DFT results

With r²SCAN+rVV10 with HSE06 band edges, we obtain for the H_i defect in WS2 (#187) (under the most favorable growth conditions for the defect) a formation energy with Fermi level in mid gap of 2.26 eV. Calculations on the Cd_i defect in MgCdO2 (#166) (under the most favorable growth conditions for the defect) with r²SCAN with HSE06 band edges (remark: further charges may be stable) yield a formation energy with Fermi level in mid gap of 4.82 eV. With r²SCAN with HSE06 band edges, we obtain for the Al_Zn defect in Zn4P6N12S (#217) (μi fixed by the host's decomposition phases) a formation energy with Fermi level in mid gap of 0.14 eV. With r²SCAN with HSE06 band edges, we obtain for As on S's site in zinc-blende ZnS (F-43m) (in the growth that favours it most) a formation energy with Fermi level in mid gap of 0.83 eV. Calculations on the V_Bi defect in Bi6Ti3TeO18 (#1) (lattice site 1a (0.28 0.48 0.61), growth environment most favourable for its incorporation) with r²SCAN with HSE06 band edges yield a formation energy with Fermi level in mid gap of 1.79 eV. With r²SCAN with HSE06 band edges, we obtain for the V_Ba defect in BaSr2AlO4F (#140) (under the most favorable growth conditions for the defect) a formation energy with Fermi level in mid gap of -0.60 eV. With r²SCAN with HSE06 band edges, we obtain for the B_Sn defect in rutile SnO2 (under the most favorable growth conditions for the defect) a formation energy with Fermi level in mid gap of 4.40 eV. Calculations on Na on Ta's site in NaTa3O8 (Ibam) (site 8j at 0.24 0.26 0, in the growth that favours it most) with r²SCAN with HSE06 band edges yield a formation energy with Fermi level in mid gap of 5.19 eV. Calculations on the V_Cu defect in CuScHfSe4 (#74) (under the most favorable growth conditions for the defect) with r²SCAN with HSE06 band edges yield a formation energy with Fermi level in mid gap of 0.15 eV. Calculations on Li on Zn's site in HgZnS2 (Pmn21) (in the growth that favours it most) with r²SCAN with HSE06 band edges yield a formation energy with Fermi level in mid gap of 0.02 eV. Calculations on the V_Y defect in Y4N2S3 (#58) (at (0.28, 0.16, 0), Wyckoff 4g, synthesis conditions most conducive to this defect) with r²SCAN with HSE06 band edges yield a formation energy with Fermi level in mid gap of 3.93 eV. With r²SCAN with HSE06 band edges, we obtain for Be vacancy in ZnBeSi2N4 (I-4) (in the growth that favours it most) a formation energy with Fermi level in mid gap of 3.70 eV. Calculations on the Mg_i defect in zinc-blende MgS (under the most favorable growth conditions for the defect) with r²SCAN with HSE06 band edges yield a formation energy with Fermi level in mid gap of 0.26 eV. With r²SCAN with HSE06 band edges, we obtain for the Sr_i defect in beta-Sr2SiO4 (under the most favorable growth conditions for the defect) (remark: further charges may be stable) a formation energy with Fermi level in mid gap of 2.62 eV. With r²SCAN+rVV10 with HSE06 band edges, we obtain for N on Te's site in hexagonal GaTe (P63/mmc) (in the growth that favours it most) a formation energy with Fermi level in mid gap of 1.88 eV. Calculations on the Al_Si defect in Cu2HgSiSe2S2 (#42) (under the most favorable growth conditions for the defect) with r²SCAN with HSE06 band edges yield a formation energy with Fermi level in mid gap of 0.60 eV.